## AgLa$_3$O$_6$ (space group P2/m)
r2SCAN meta-GGA results
unit cell volume (Z = 1): 154.9 Å³
volume per atom: 15.49 Å³

## CoNi$_4$W$_2$ (space group C2/m)
r2SCAN meta-GGA results
unit cell volume (14 atoms): 166.2 Å³

## AgPt$_4$ (space group P-1)
PET-OMat-S (machine-learned potential) results
volume of the unit cell (Z = 1): 79.66 Å³

## Ga$_3$In$_2$N$_3$Sb$_2$ (space group R3m)
DFT (PBEsol) results
conventional cell volume (hexagonal axes): 540.7 Å³
number of atoms in the cell: 30

## Hg$_2$STe$_3$Zn$_2$ (space group R3m)
Stillinger-Weber (force field) results
unit-cell volume (hexagonal axes, 24 atoms): 677.8 Å³
volume per atom: 28.24 Å³

## CoAlGe (space group P4/nmm)
PET-OMat-S (machine-learned potential) results
unit cell volume (6 atoms): 85.93 Å³
volume per atom: 14.32 Å³

## Ti4Pd2N (space group Fd-3m)
r2SCAN meta-GGA results
cell volume V (112 atoms): 1583 Å³

## Al$_2$Mo$_3$Nb$_3$ (space group Pmm2)
PET-MAD-S 1.6 (machine-learned potential) results
volume of the unit cell (Z = 1): 130.3 Å³
volume per atom: 16.29 Å³

## N$_4$SiSr$_2$Zn$_2$ (space group Pc)
r2SCAN meta-GGA results
cell volume V (Z = 2): 255.2 Å³
volume per atom: 14.18 Å³

## Ag12In3Au (space group Fmm2)
DFT (PBEsol) results
cell volume V (Z = 4): 1116 Å³

## diamond cubic Si
SevenNet-l3i5 (machine-learned potential) results
cell volume V: 163.4 Å³
number of atoms in the cell: 8
volume per atom: 20.42 Å³

## ZrTi2Cl6 (space group C2/m)
r²SCAN+U+rVV10 results
unit-cell volume (18 atoms): 411.5 Å³
volume per atom: 22.86 Å³

## P$_4$VW (space group Cm)
r2SCAN meta-GGA results
unit cell volume: 170.9 Å³
number of formula units Z: 2

## HgMo$_2$PbS$_4$ (space group P-3m1)
r2SCAN meta-GGA results
unit cell volume (Z = 1): 179.8 Å³
volume per atom: 22.48 Å³

## In2Ga3AlSb6 (space group Cm)
r2SCAN meta-GGA results
volume of the conventional unit cell (Z = 2): 745.4 Å³

## Zr3SiP (space group Cmcm)
PET-OMat-S (machine-learned potential) results
volume of the unit cell: 396.8 Å³
number of formula units Z: 4
volume per atom: 19.84 Å³

## O$_3$Sb$_2$ (space group Pccn)
MACE-MPA-0 (machine-learned potential) results
unit cell volume (Z = 4): 376.7 Å³

## Cu$_3$In$_5$ (space group Pm)
PET-OMat-S (machine-learned potential) results
cell volume V: 165.6 Å³
number of formula units Z: 1

## AlGa$_3$Sb$_4$ (space group Amm2)
PET-OMAD-S (machine-learned potential) results
unit-cell volume: 458.8 Å³
number of atoms in the cell: 16

## BaK$_2$Na$_2$O$_4$Sr (space group P-3m1)
r2SCAN meta-GGA results
unit cell volume: 185.9 Å³
number of atoms in the cell: 10
volume per atom: 18.59 Å³

## AlCu$_2$InTe$_4$ (space group I-42m)
r²SCAN+D3(BJ)-ATM results
cell volume V: 454.5 Å³
number of atoms in the cell: 16

## Gd2ZnAs2O (space group R-3m)
LAK results
unit cell volume (hexagonal axes, Z = 6): 768.6 Å³

## Y3Si4 (space group Cmcm)
r2SCAN meta-GGA results
cell volume (Z = 4): 576.2 Å³

## YSc2S3 (space group P-3m1)
r2SCAN meta-GGA results
unit cell volume (6 atoms): 112.8 Å³